r²SCAN gives the 119Sn Mössbauer spectrum of SnFeV6 (Pm-3) an isomer shift against CaSnO3 or SnO2 (Sn) of 1.51 mm/s, a quadrupole splitting (Sn) of -0.11 mm/s, a field gradient Vzz (Sn) of 1.22 ×10²¹ V/m² and a field gradient's asymmetry (Sn) of 0.89.
r²SCAN predicts that Zn2Ni3V (P4/mmm) has an absorption of a small sphere in water (400 to 700 nm) of 15 μm²/μm³ and an absorption of a small sphere in water (700 to 1350 nm) of 4.3 μm²/μm³.
SevenNet-0 (machine-learned potential) predicts that BaSrRu2O6 (P3m1) has a volume of 15.0 Å³ per atom.
GGA-PBEsol predicts that D03 YMg3 has a density of 2.815 g/cm³, a mean distance to the nearest neighbour of 3.141 Å, a lattice constant a of 7.255 Å and a mean distance from the Y site to its 8 nearest neighbours of 3.141 Å.
r²SCAN+rVV10 gives Fm-3m Na2Se(110) on P21/c As2Se3(010), fit 2 a work of separation of 0.325 J/m², a shortest distance across of 2.98 Å and an interface dipole of -0.571 eV.
r²SCAN gives In3PdRh2La3 (P-62m) a shear modulus of 29.1 GPa, a Young's modulus of 78.6 GPa, a Poisson ratio of 0.35, a density of 8.43 g/cm³, a hydrostatic bulk modulus of 87.6 GPa and a universal anisotropy index of 0.39.
BEEF-vdW predicts that Zn4SeS2Te (Pmm2) (remark: doubtful: it relaxed to a cell whose proportions differ from the given one's by over 8%) has a volume of 25.4 Å³ per atom.
HSE gives C10H15NO2S (P21) a calculated band gap of 4.29 eV.
r²SCAN+U predicts that WSb3P6O24 (R3) has an energy above hull of 45 meV/atom and a density of 3.86 g/cm³.
r²SCAN gives AgTeF6 (P-31c) a sunlight absorbed by an opaque piece of 77 %, a daylight through a 10 nm film of 93 %, a width of hyperbolic range of 0.09 eV and a mean interband ε2 from 800 to 2500 nm of 0.89.
r²SCAN gives Ca3Ga2Ge2 (Immm) a quadrupole coupling size (Ge) of 18.7 MHz and a highest NQR line (Ge) of 3.06 MHz.
r²SCAN gives LuScNi4B4C2 (P4/mmm) a density of 7.08 g/cm³, an energy above competing phases of 3 meV/atom, a cohesive energy of 6.12 eV/atom and a states at Fermi level of 0.55 per eV per atom.